{"compound": "Ca2RuO4", "space_group": "Pbca", "method": "r2SCAN", "rms vibrational amplitude of calcium along a single axis at T = 298 K [angstrom]": 0.085, "rms vibrational amplitude of ruthenium along a single axis at T = 298 K [angstrom]": 0.063, "rms vibrational amplitude of oxygen along a single axis at T = 298 K [angstrom]": 0.086}
{"compound": "Ga2TeSe4", "space_group": "I4/m", "method": "r2SCAN+rVV10", "rms vibrational amplitude of gallium along a single axis at T = 298 K [angstrom]": 0.106, "rms vibrational amplitude of tellurium along a single axis at T = 298 K [angstrom]": 0.110, "rms vibrational amplitude of selenium along a single axis at T = 298 K [angstrom]": 0.104}
{"compound": "MnP-type ZrTe", "method": "r2SCAN", "rms vibrational amplitude of zirconium along a single axis at T = 298 K [angstrom]": 0.076, "rms vibrational amplitude of tellurium along a single axis at T = 298 K [angstrom]": 0.076}
{"compound": "In2CrTeO8", "space_group": "Cmmm", "method": "r2SCAN", "rms vibrational amplitude of indium along a single axis at T = 298 K [angstrom]": 0.063, "rms vibrational amplitude of chromium along a single axis at T = 298 K [angstrom]": 0.060, "rms vibrational amplitude of tellurium along a single axis at T = 298 K [angstrom]": 0.052, "rms vibrational amplitude of oxygen along a single axis at T = 298 K [angstrom]": 0.078}
{"compound": "CaIn2TiO6", "space_group": "R3", "method": "r2SCAN", "rms vibrational amplitude of calcium along a single axis at T = 298 K [angstrom]": 0.079, "rms vibrational amplitude of indium along a single axis at T = 298 K [angstrom]": 0.069, "rms vibrational amplitude of titanium along a single axis at T = 298 K [angstrom]": 0.068, "rms vibrational amplitude of oxygen along a single axis at T = 298 K [angstrom]": 0.080}
{"compound": "Zr2Ni2Sn", "space_group": "P42/mnm", "method": "r2SCAN", "rms vibrational amplitude of zirconium along a single axis at T = 298 K [angstrom]": 0.072, "rms vibrational amplitude of nickel along a single axis at T = 298 K [angstrom]": 0.079, "rms vibrational amplitude of tin along a single axis at T = 298 K [angstrom]": 0.074}
{"compound": "MgFeSiO4", "space_group": "Pnma", "method": "r2SCAN+U", "rms vibrational amplitude of magnesium along a single axis at T = 298 K [angstrom]": 0.074, "rms vibrational amplitude of iron along a single axis at T = 298 K [angstrom]": 0.075, "rms vibrational amplitude of silicon along a single axis at T = 298 K [angstrom]": 0.062, "rms vibrational amplitude of oxygen along a single axis at T = 298 K [angstrom]": 0.077}
{"compound": "Ca(OH)2", "space_group": "C2/c", "method": "r2SCAN", "rms vibrational amplitude of calcium along a single axis at T = 298 K [angstrom]": 0.094, "rms vibrational amplitude of oxygen along a single axis at T = 298 K [angstrom]": 0.107, "rms vibrational amplitude of hydrogen along a single axis at T = 298 K [angstrom]": 0.189}
{"compound": "CsGdMnSe3", "space_group": "Cmcm", "method": "r2SCAN+rVV10", "rms vibrational amplitude of cesium along a single axis at T = 298 K [angstrom]": 0.155, "rms vibrational amplitude of gadolinium along a single axis at T = 298 K [angstrom]": 0.104, "rms vibrational amplitude of manganese along a single axis at T = 298 K [angstrom]": 0.115, "rms vibrational amplitude of selenium along a single axis at T = 298 K [angstrom]": 0.110}
{"compound": "MnCN2", "space_group": "R-3m", "method": "r2SCAN", "rms vibrational amplitude of manganese along a single axis at T = 298 K [angstrom]": 0.087, "rms vibrational amplitude of carbon along a single axis at T = 298 K [angstrom]": 0.084, "rms vibrational amplitude of nitrogen along a single axis at T = 298 K [angstrom]": 0.096}
{"compound": "CaNb3O6", "space_group": "Immm", "method": "r2SCAN", "rms vibrational amplitude of calcium along a single axis at T = 298 K [angstrom]": 0.081, "rms vibrational amplitude of niobium along a single axis at T = 298 K [angstrom]": 0.056, "rms vibrational amplitude of oxygen along a single axis at T = 298 K [angstrom]": 0.073}
{"compound": "Ba3LaScS6", "space_group": "R-3c", "method": "r2SCAN+rVV10", "rms vibrational amplitude of barium along a single axis at T = 298 K [angstrom]": 0.096, "rms vibrational amplitude of lanthanum along a single axis at T = 298 K [angstrom]": 0.086, "rms vibrational amplitude of scandium along a single axis at T = 298 K [angstrom]": 0.085, "rms vibrational amplitude of sulfur along a single axis at T = 298 K [angstrom]": 0.096}
{"compound": "pyrochlore La2Hf2O7", "space_group": "Fd-3m", "method": "r2SCAN", "rms vibrational amplitude of lanthanum along a single axis at T = 298 K [angstrom]": 0.081, "rms vibrational amplitude of hafnium along a single axis at T = 298 K [angstrom]": 0.057, "rms vibrational amplitude of oxygen along a single axis at T = 298 K [angstrom]": 0.080}
{"compound": "CrHfNbO6", "space_group": "P42nm", "method": "r2SCAN+U", "rms vibrational amplitude of chromium along a single axis at T = 298 K [angstrom]": 0.056, "rms vibrational amplitude of hafnium along a single axis at T = 298 K [angstrom]": 0.066, "rms vibrational amplitude of niobium along a single axis at T = 298 K [angstrom]": 0.062, "rms vibrational amplitude of oxygen along a single axis at T = 298 K [angstrom]": 0.073}
{"compound": "ordered Ge0.5Si0.5", "space_group": "P-3m1", "method": "r2SCAN", "rms vibrational amplitude of germanium along a single axis at T = 298 K [angstrom]": 0.081, "rms vibrational amplitude of silicon along a single axis at T = 298 K [angstrom]": 0.079}